Compound  Space group  Functional  Local magnetic moment on Sm excluding 4f moments [μB]  Local magnetic moment on Ru excluding 4f moments [μB]
SmRu2  Fd-3m  r²SCAN  -0.04  0.20